Task: estimate the r²SCAN result for MoCdSr2O6 (P2_1/c).
Answer: volume of the unit cell (20 atoms) 271.8 Å³

Task: estimate the r²SCAN result for SnY2S4 (Fd-3m).
Answer: volume of the conventional unit cell (Z = 8) 1540 Å³

Task: estimate the OFR2 result for Mo3Ru (Pm-3n).
Answer: conventional cell volume 120.5 Å³ and number of atoms in the cell 8

Task: estimate the r²SCAN result for TcSrO4F (C2/m).
Answer: conventional cell volume 534.2 Å³, number of atoms in the cell 28 and volume per atom 19.08 Å³

Q: What does PBE give for AgBS2 (R3m)?
A: The unit cell volume (hexagonal axes) is 200.9 Å³ and the number of formula units Z is 3.

Q: What does optB88-vdW give for Al5InN5Sb (P3m1)?
A: The cell volume V (12 atoms) is 172.1 Å³.

Task: estimate the PBEsol result for SnGeO4 (Pnc2).
Answer: volume of the conventional unit cell (12 atoms) 127.2 Å³ and volume per atom 10.60 Å³

Q: What does r2SCAN+rVV10 give for Ta2TiSi6 (P6_222)?
A: The unit cell volume (27 atoms) is 383.1 Å³.

Task: estimate the MACE-MPA-0 (machine-learned potential) result for Pd2IrPtGe4 (Pm).
Answer: cell volume 131.2 Å³ and number of atoms in the cell 8

Task: estimate the r2SCAN+rVV10 result for InGeTe3 (P-31m).
Answer: unit-cell volume (10 atoms) 319.0 Å³ and volume per atom 31.90 Å³

Q: What does PBEsol give for SnPu3 (P4mm)?
A: The volume of the unit cell (4 atoms) is 93.98 Å³.

Q: What does r²SCAN give for Cd2HgSe2S (P3m1)?
A: The cell volume V is 334.6 Å³ and the number of atoms in the cell is 12.